First-principles data

Q: What does r2SCAN give for Eu2CuAu3Sn4 (#21) (remark: another spin order may be lower)?
A: The magnetic moment per formula unit is 13.84 μB.

Q: What does HSE06 give for Cs2CoSe2 (Ibam) (remark: not the ground state)?
A: The magnetic moment per formula unit is 3.0 μB.

Task: estimate the HSE06 result for MnGaSe2I (#10).
Answer: magnetic moment per formula unit 0.00 μB

Q: What does r2SCAN+rVV10 give for SbI2Cl (#1)?
A: The magnetic moment per formula unit is 0.00 μB.

Q: What does PBE give for VFeB (#189)?
A: The magnetic moment per formula unit is 0.19 μB.

Task: estimate the r2SCAN+rVV10 result for NaSn2As2 (#166).
Answer: magnetic moment per formula unit 0.00 μB

Task: estimate the r2SCAN+D4 result for AgNO3·H2O (C2).
Answer: magnetic moment per formula unit 0.00 μB

Task: estimate the r2SCAN result for Mo5Be2B4 (#65).
Answer: magnetic moment per formula unit 0.00 μB

Task: estimate the r2SCAN result for CoAg7 (#225) (remark: not the ground state).
Answer: magnetic moment per formula unit 2.04 μB

Q: What does r2SCAN give for Nd16C2O23 (#1) (remark: 4f moments left out)?
A: The magnetic moment per formula unit is 0.00 μB.

Task: estimate the HSE06 result for Ca2HgAs2 (#36).
Answer: magnetic moment per formula unit 0.00 μB

Q: What does r2SCAN+U give for CdFeF4 (#80)?
A: The magnetic moment per formula unit is 0.00 μB.

Task: estimate the vdW-DF result for NiLi2CuO4 (#10) (remark: another spin order may be lower).
Answer: magnetic moment per formula unit 2.49 μB

Q: What does optB88-vdW give for pyrite-type RhTe2?
A: The magnetic moment per formula unit is 0.00 μB.

Q: What does r2SCAN give for MAX-phase Ta2GaC?
A: The magnetic moment per formula unit is 0.00 μB.

Task: estimate the r2SCAN+rVV10 result for RbI3 (#205).
Answer: magnetic moment per formula unit 0.00 μB

Task: estimate the r2SCAN result for Pr2Co3OsGe4 (#115) (remark: 4f moments left out).
Answer: magnetic moment per formula unit 0.00 μB

Task: estimate the r2SCAN result for CrRh6Pd (P4/mmm).
Answer: magnetic moment per formula unit 0.50 μB

Task: estimate the r2SCAN+rVV10 result for CsHoS2 (I4/mcm) (remark: 4f moments left out).
Answer: magnetic moment per formula unit 0.00 μB

Task: estimate the r2SCAN+rVV10 result for β-TlInS2.
Answer: magnetic moment per formula unit 0.00 μB

Task: estimate the vdW-DF-cx+U result for Gd2Au2GaP (#187) (remark: another spin order may be lower).
Answer: magnetic moment per formula unit 14.45 μB

Task: estimate the r2SCAN result for MgAlCrS4 (#74).
Answer: magnetic moment per formula unit 0.00 μB

Task: estimate the r2SCAN result for Ba3Ta4O12 (#187).
Answer: magnetic moment per formula unit 0.00 μB

Q: What does PBE give for CaIrN (P213)?
A: The magnetic moment per formula unit is 0.00 μB.

Q: What does HSE06+D3 give for ZrIr (#221)?
A: The magnetic moment per formula unit is 0.41 μB.

Task: estimate the r2SCAN+SOC result for MgCu2F6 (#162) (remark: another spin order may be lower).
Answer: magnetic moment per formula unit 1.99 μB

Task: estimate the r2SCAN result for MnFeCo2Ga4 (C2/m).
Answer: magnetic moment per formula unit 0.00 μB

Q: What does LDA give for Fe4Co3Mn (P4/mmm) (remark: another spin order may be lower)?
A: The magnetic moment per formula unit is 15.64 μB.

Task: estimate the HSE12 result for MnCo2Ni (#119) (remark: another spin order may be lower).
Answer: magnetic moment per formula unit 8.00 μB

Task: estimate the r2SCAN result for Zr4SnB2N2 (#156).
Answer: magnetic moment per formula unit 0.00 μB

Q: What does LDA give for MnAu2Ag (#119) (remark: other calculations of this phase find no net moment)?
A: The magnetic moment per formula unit is 4.20 μB.

Task: estimate the r2SCAN result for Li2MnZr6Cl15 (#139).
Answer: magnetic moment per formula unit 0.00 μB